DFT results

Compound  Space group  Method  Result
brownmillerite-type Ca2MnGaO5  Pnma, no. 62  r2SCAN+U  energy above hull 0.0 meV/atom; states at Fermi level 0.06 per eV per atom; unenhanced Sommerfeld coefficient 1.17 mJ/(mol K²); density 4.28 g/cm³
orthorhombic Sc2 Si5 W4  Ibam, no. 72  r²SCAN  energy above hull 37 meV/atom; cohesive energy 6.25 eV/atom; states at Fermi level 0.43 per eV per atom; unenhanced Sommerfeld coefficient 11.1 mJ/(mol K²); density 9.61 g/cm³; formation energy with spin-orbit coupling -0.481 eV/atom